First-principles data

We ran r2SCANh on calcium magnesium sulfide (CaMgS$_{2}$) [P6$_{3}$mc, no. 186] and found that its cell volume V is 188.2 Å³, its number of formula units Z is 2 and its volume per atom is 23.52 Å³. We ran r²SCAN on Li2SOH2 [Pmn21] and found that its volume of the unit cell (Z = 2) is 132.2 Å³. When NiSi$_{2}$P$_{3}$ [Imm2, no. 44] is calculated with r²SCAN, the volume of the unit cell is 205.7 Å³ and the number of atoms in the cell is 12. We ran r²SCAN on the Y-Rh-Ga compound YRh$_{2}$Ga$_{2}$ [I4/mmm, no. 139] and found that its unit cell volume (Z = 2) is 176.3 Å³ and its volume per atom is 17.63 Å³. We ran r2SCAN+rVV10 on manganese zirconium selenide (MnZrSe$_{3}$) [Fddd, no. 70] and found that its unit cell volume (Z = 16) is 1881 Å³. When lead zirconium oxide (Pb$_{3}$ZrO$_{5}$) [Pca2$_{1}$, no. 29] is calculated with r2SCAN+rVV10, the cell volume is 1259 Å³ and the number of formula units Z is 8. When titanium selenide (TiSe) [Pnma, no. 62] is calculated with r²SCAN, the unit cell volume is 140.2 Å³ and the number of atoms in the cell is 8. We ran r2SCAN+rVV10 on CdGaSbS [Pmn2$_{1}$, no. 31] and found that its volume of the conventional unit cell is 213.1 Å³, its number of formula units Z is 2 and its volume per atom is 26.64 Å³.